monoclinic Se2S (C2) by r2SCAN and r2SCAN+rVV10 (remark: signs depend on the cell's orientation) -> ions' part of the Pockels coefficient (r61) -2.41 pm/V, ions' part of the Pockels coefficient (r12) -2.03 pm/V, ions' part of the Pockels coefficient (r22) -0.92 pm/V, ions' part of the Pockels coefficient (r43) -1.24 pm/V, ions' part of the Pockels coefficient (r63) -1.57 pm/V, ions' part of the Pockels coefficient (r32) -0.41 pm/V